Calculated properties

DFT (r2SCAN) predicts that the (11-2) facet of Gd$_{5}$Ru$_{2}$O$_{12}$ (gadolinium ruthenium oxide) (C2/m) (O-terminated, with RuO$_{4}$ beneath, from the bulk band edges) has a surface electron affinity of 4.3 eV.
DFT (r2SCAN) predicts that the (0001) facet of KCdZn$_{2}$B$_{2}$O$_{6}$F (P-31c) (Zn-terminated, with BO$_{3}$ beneath, from the bulk band edges) has a surface electron affinity of 2.8 eV.
hybrid DFT (HSE06) gives the (110) surface of InGa3Sb4 (P-43m) (ending in InGaSb2 over Ga2Sb2, from the bulk band edges) a surface electron affinity of 4.2 eV.
HISS gives the (100) facet of TlSe-type In$_{0.5}$Ga$_{0.5}$Te (I4/mcm) (12.4 Å thick film) a surface electron affinity of 4.9 eV.
hybrid DFT (HSE06) gives the (100) surface of Mg3CdTe4 (P-4m2) (ending in Mg2Te2 over MgCdTe2, from the bulk band edges) a surface electron affinity of 3.4 eV.
hybrid DFT (HSE06) gives the (010) facet of CrLiSi$_{2}$O$_{6}$ (P2$_{1}$/c) (terminated by half a layer of Li$_{2}$O$_{4}$, with CrSi$_{2}$O$_{2}$, O, O, O, O, CrSi$_{2}$O$_{2}$ and Li$_{2}$O$_{4}$ beneath, from the bulk band edges) a surface electron affinity of 3.5 eV.
r2SCAN+U gives the (100) facet of Sr$_{2}$CoP$_{2}$O$_{8}$ (P2$_{1}$/c) (SrO-terminated, with O beneath, from the bulk band edges) a surface electron affinity of 1.8 eV.
hybrid DFT (HSE06) gives the (001) surface of Ba4Bi2O (I4/mmm) (ending in Ba over Bi, from the bulk band edges) a surface electron affinity of 2.6 eV.
DFT (PBEsol) predicts that the (11-20) surface of Hf2CN4 (P-3m1) (8.8 Å film) has a surface electron affinity of 3.1 eV.
hybrid DFT (HSE06) gives the (110) facet of antifluorite rubidium(I) oxide (Rb$_{2}$O-terminated, with Rb$_{2}$O beneath, from the bulk band edges) a surface electron affinity of 0.0 eV.
r2SCAN+U+rVV10 predicts that the (10-10) facet of CsNiI$_{3}$ (cesium nickel iodide) (P6$_{3}$/mmc) (Cs-terminated, with I beneath, from the bulk band edges) has a surface electron affinity of 3.4 eV.
r2SCAN+U gives the (001) facet of trititanium pentaoxide (Ti$_{3}$O$_{5}$) (C2/m) (O-terminated, with Ti beneath, from the bulk band edges) a surface electron affinity of 4.3 eV.